First-principles data

Q: What does GGA-PBEsol give for ordered CaZr0.5Ti0.5O3 (I4/m)?
A: The unit-cell volume (20 atoms) is 240.7 Å³ and the volume per atom is 12.03 Å³.

Task: estimate the r²SCAN result for ZrWN2 (zirconium tungsten nitride) (P-6m2).
Answer: unit-cell volume (Z = 1) 51.03 Å³ and volume per atom 12.76 Å³

Task: estimate the PET-OMat-S (machine-learned potential) result for intermetallic Ta4Co8AlAg3 (I4/mmm).
Answer: unit-cell volume (Z = 2) 433.6 Å³ and volume per atom 13.55 Å³

Q: What does r2SCAN+U give for LaV(PO4)2 (C2)?
A: The unit-cell volume is 302.2 Å³, the number of atoms in the cell is 24 and the volume per atom is 12.59 Å³.

Q: What does PET-OMat-S (machine-learned potential) give for ZnMg2STe2 (P3m1)?
A: The unit-cell volume is 175.7 Å³, the number of atoms in the cell is 6 and the volume per atom is 29.28 Å³.

Q: What does GGA-PBE give for aluminium (Al) (Fm-3m)?
A: The unit-cell volume is 65.95 Å³ and the number of atoms in the cell is 4.

Q: What does r²SCAN give for Rh2YbGdB2N2 (P4mm)?
A: The unit-cell volume (8 atoms) is 102.2 Å³ and the volume per atom is 12.77 Å³.

Q: What does r²SCAN give for Mo5S6 (molybdenum sulfide) (P-31c)?
A: The unit-cell volume (Z = 2) is 340.1 Å³ and the volume per atom is 15.46 Å³.

Q: What does r2SCAN+U give for RuNiLaBaO6 (R3)?
A: The unit-cell volume (hexagonal axes) is 377.4 Å³ and the number of formula units Z is 3.

Q: What does HSE give for NbCo4Ge3 (niobium cobalt germanide) (I4/mmm) (remark: doubtful: it relaxed to a cell whose proportions differ from the given one's by over 8%)?
A: The unit-cell volume is 204.5 Å³, the number of formula units Z is 2 and the volume per atom is 12.78 Å³.

Q: What does PET-OMat-S (machine-learned potential) give for intermetallic Co6Al (R-3)?
A: The unit-cell volume (hexagonal axes) is 236.9 Å³ and the number of formula units Z is 3.

Task: estimate the r²SCAN result for Ba3Sr4 (C2/m).
Answer: unit-cell volume 855.0 Å³ and number of atoms in the cell 14

Q: What does r²SCAN give for nantokite (copper monochloride)?
A: The unit-cell volume is 153.8 Å³, the number of atoms in the cell is 8 and the volume per atom is 19.23 Å³.

Task: estimate the SevenNet-0 (machine-learned potential) result for NiHfGeSi (Pmn21) (remark: doubtful: it relaxed to a cell whose proportions differ from the given one's by over 8%).
Answer: unit-cell volume (Z = 2) 126.4 Å³

Q: What does LDA give for intermetallic RbSrAu10 (P6/mmm)?
A: The unit-cell volume is 247.7 Å³, the number of formula units Z is 1 and the volume per atom is 20.64 Å³.

Task: estimate the HSE result for intermetallic MoAl2 (P6422).
Answer: unit-cell volume (9 atoms) 136.1 Å³